Zr$_4$HfC$_4$ (C2/m)
functional: DFT-r2SCAN
net magnetization: 0.0 μB/atom

PtNiFeMo (I$\bar{4}$m2)
functional: DFT-r2SCAN
intraband plasma frequency: 3.80 eV
rms electron group velocity at E$_F$: 3.23 ×10⁵ m/s
ρλ: 12.7 ×10⁻¹⁶ Ω m²
lowest Drude plasma frequency: 3.36 eV
maximum plasma frequency: 4.00 eV
resistivity scaling figure of merit ρλ for the best axis: 11.3 ×10⁻¹⁶ Ω m²

wurtzite GaN (P63mc), Li on Ga's site next to Sn on Ga's site
functional: DFT-HSE06
binding energy (positive if bound) for p-type limit, E$_F$ = E$_v$: 0.27 eV
binding energy (positive if bound) for E$_F$ = E$_v$ + E$_g$/2: 1.00 eV
binding energy (positive if bound) for n-type limit, E$_F$ = E$_c$: 1.00 eV
binding energy (positive if bound) for neutral defects: 3.25 eV

GaAlNb$_8$Ge$_2$ (P422)
functional: DFT-r2SCAN
ρ$_{calc}$: 7.980 g/cm^3
nearest-neighbor distance averaged over all atoms: 2.664 angstrom
a-axis lattice constant: 6.266 angstrom
c: 5.223 angstrom
average distance from Nb to its 15 nearest neighbors: 3.080 angstrom